Calculated properties

According to r2SCAN with HSE06 band edges, F on the O site in xenotime ErPO4 has a zero-phonon line for hole capture in charge state -1 of 4.34 eV, a Franck-Condon shift dFC for capture of a hole by a center of charge -1 of 2.01 eV, an avg. phonon energy (h⁺ capture at q = -1) of 71 meV, a classical nonradiative hole-trapping barrier (defect charge -1 before capture) of 0.67 eV, a PL peak position for radiative hole capture by the -1 charge state of 2.32 eV and a FWHM at room temperature of the luminescence from hole capture by a centre of charge -1 of 0.95 eV.